DFT results

crystal	method	remark	result	lab value
F-43m AlP(110) on F-43m GaAs(110)	r2SCAN+rVV10 with HSE06 band edges	this method missed its lab check	conduction band offset ΔE$_{c}$ (positive if lower in GaAs) -0.34 eV	-
F-43m ZnS(110) on I-42d CuAlS2(110)	r2SCAN+rVV10 with dielectric-dependent hybrid r2SCAN band edges	this method missed its lab check	conduction band offset ΔE$_{c}$ (positive if lower in CuAlS$_{2}$) -0.34 eV	-
Fd-3m C(111) on Fd-3m Si(111)	r2SCAN+rVV10 with HSE06 band edges	-	conduction band offset ΔE$_{c}$ (positive if lower in Si) 3.25 eV	C on Si: Schottky barrier for electrons = 0.54 eV (n-type Si, graphite contact, approximate)
I-42d CuAlSe$_{2}$(110) grown on F-43m ZnSe(110)	r2SCAN+rVV10	this method missed its lab check	conduction band offset ΔE$_{c}$ (positive if lower in ZnSe) 0.46 eV	-